First-principles data

When DySbTe3 in R3m is calculated with derived from perturbation theory for the dielectric response (r²SCAN), the maximum principal refractive index n_max is 4.23 and the average Born effective charge of Sb is 4.95 e.